Simulation summary

With r²SCAN+rVV10, we obtain for Cs6I4S (R-3c, No. 167) an electric field gradient Vzz at Cs of -7.37 ×10²¹ V/m², a Cs quadrupolar asymmetry parameter ηQ of 0.42, a magnitude of e²qQ/h at the Cs site of 0.611 MHz, a highest NQR transition frequency for Cs of 0.129 MHz, an electric field gradient Vzz at S of -0.069 ×10²¹ V/m² and a S quadrupolar asymmetry parameter ηQ of 0.00. Calculations on Br3LaNY (C2/m, No. 12) with r²SCAN+rVV10 yield an electric field gradient Vzz at N of 1.55 ×10²¹ V/m², a N quadrupolar asymmetry parameter ηQ of 0.14, a magnitude of e²qQ/h at the N site of 0.764 MHz and a highest NQR transition frequency for N of 0.600 MHz. With r²SCAN+rVV10, we obtain for Cl7CsGe2Rb2 (C2/m, No. 12) an electric field gradient Vzz at Cs of 2.37 ×10²¹ V/m², a Cs quadrupolar asymmetry parameter ηQ of 0.10, a magnitude of e²qQ/h at the Cs site of 0.197 MHz, a highest NQR transition frequency for Cs of 0.042 MHz, an electric field gradient Vzz at Rb of -1.86 ×10²¹ V/m² and a Rb quadrupolar asymmetry parameter ηQ of 0.04. Calculations on Ir2LaTaTi (I-4m2, No. 119) with r2SCAN yield an electric field gradient Vzz at La of 7.18 ×10²¹ V/m², a La quadrupolar asymmetry parameter ηQ of 0.00, a magnitude of e²qQ/h at the La site of 35.7 MHz, a highest NQR transition frequency for La of 7.66 MHz, an electric field gradient Vzz at Ti of 4.57 ×10²¹ V/m² and a Ti quadrupolar asymmetry parameter ηQ of 0.00. With r2SCAN, we obtain for V2Fe2Co2GeSi (P-4m2) an electric field gradient Vzz at Ge of 0.23 ×10²¹ V/m², a Ge quadrupolar asymmetry parameter ηQ of 0.00, a magnitude of e²qQ/h at the Ge site of 1.11 MHz, a highest NQR transition frequency for Ge of 0.184 MHz and an electric field gradient Vzz at Si of 0.02 ×10²¹ V/m². Calculations on C2GaSV4 (P-6m2, No. 187) with r2SCAN yield an electric field gradient Vzz at S of 2.16 ×10²¹ V/m², a S quadrupolar asymmetry parameter ηQ of 0.00, a magnitude of e²qQ/h at the S site of 3.63 MHz and a highest NQR transition frequency for S of 1.81 MHz. Calculations on wurtzite GaSb (P63mc) with r²SCAN+rVV10 yield an electric field gradient Vzz at Ga of 0.36 ×10²¹ V/m², a Ga quadrupolar asymmetry parameter ηQ of 0.00, a magnitude of e²qQ/h at the Ga site of 1.50 MHz, a highest NQR transition frequency for Ga of 0.750 MHz, an electric field gradient Vzz at Sb of 1.68 ×10²¹ V/m² and a Sb quadrupolar asymmetry parameter ηQ of 0.00. With r²SCAN+U, we obtain for K2MgCrF6 (I4/mmm) an electric field gradient Vzz at K of 0.60 ×10²¹ V/m², a K quadrupolar asymmetry parameter ηQ of 0.00, a magnitude of e²qQ/h at the K site of 0.871 MHz, a highest NQR transition frequency for K of 0.436 MHz, an electric field gradient Vzz at Mg of -1.02 ×10²¹ V/m² and a Mg quadrupolar asymmetry parameter ηQ of 0.00.